| formula | space group | case | functional | result |
|---|---|---|---|---|
| tetragonal LaYCu2O2S2 | No. 99 | holes | HSE06+SOC | thermopower at 600 K for a doping level of 1e+18 cm⁻³ 684 μV/K; thermopower at 600 K for a doping level of 1e+19 cm⁻³ 486 μV/K; thermopower at 600 K for a doping level of 1e+20 cm⁻³ 291 μV/K; thermopower at 600 K for a doping level of 1e+21 cm⁻³ 117 μV/K |
| monoclinic Ba4Sn2O | No. 11 | n-type conduction | HSE06+SOC | thermopower at 600 K for a doping level of 1e+18 cm⁻³ -25 μV/K; thermopower at 600 K for a doping level of 1e+19 cm⁻³ -30 μV/K; thermopower at 600 K for a doping level of 1e+20 cm⁻³ -76 μV/K; thermopower at 600 K for a doping level of 1e+21 cm⁻³ -59 μV/K |
| tetragonal Pb4Zr3TiO12 | No. 107 | n-type conduction | HSE06+SOC | thermopower at 600 K for a doping level of 1e+18 cm⁻³ -451 μV/K; thermopower at 600 K for a doping level of 1e+19 cm⁻³ -257 μV/K; thermopower at 600 K for a doping level of 1e+20 cm⁻³ -95 μV/K |
| diopside (CaMgSi2O6) | No. 15 | holes | HSE06+SOC | thermopower at 600 K for a doping level of 1e+18 cm⁻³ 787 μV/K; thermopower at 600 K for a doping level of 1e+19 cm⁻³ 589 μV/K; thermopower at 600 K for a doping level of 1e+20 cm⁻³ 391 μV/K; thermopower at 600 K for a doping level of 1e+21 cm⁻³ 198 μV/K |
| cubic LaAlO3 | - | n-type conduction | HSE06+SOC | thermopower at 600 K for a doping level of 1e+18 cm⁻³ -544 μV/K; thermopower at 600 K for a doping level of 1e+19 cm⁻³ -347 μV/K; thermopower at 600 K for a doping level of 1e+20 cm⁻³ -164 μV/K; thermopower at 600 K for a doping level of 1e+21 cm⁻³ -46 μV/K |
| nevskite (BiSe) | P-3m1 | holes | HSE06+SOC | thermopower at 600 K for a doping level of 1e+18 cm⁻³ -31 μV/K; thermopower at 600 K for a doping level of 1e+19 cm⁻³ -28 μV/K; thermopower at 600 K for a doping level of 1e+21 cm⁻³ 17 μV/K |
| rhombohedral Sr4PdO6 | No. 167 | holes | r2SCAN+SOC | thermopower at 600 K for a doping level of 1e+18 cm⁻³ 731 μV/K; thermopower at 600 K for a doping level of 1e+19 cm⁻³ 533 μV/K; thermopower at 600 K for a doping level of 1e+20 cm⁻³ 338 μV/K; thermopower at 600 K for a doping level of 1e+21 cm⁻³ 164 μV/K |